Computed values

Q: What does r²SCAN+rVV10 give for Sb(0001) on top of hexagonal CdSe(0001)A?
A: The shortest distance across the interface is 3.05 Å and the interfacial dipole is -0.56 eV.

Task: estimate the r2SCAN result for MoRuB4 (Pmmn, #59).
Answer: modulus of elasticity in shear 246 GPa and Young's modulus (Y) 581 GPa